According to r2SCAN+U, triclinic O13 Sr5 Ti5 [P-1] has an elastic stiffness constant C44 of 64.2 GPa, an elastic stiffness constant C55 of 73.9 GPa, an elastic stiffness constant C66 of 77.5 GPa, an elastic stiffness constant C14 of -9.1 GPa, an elastic stiffness constant C15 of -22.6 GPa and an elastic stiffness constant C16 of 23.8 GPa.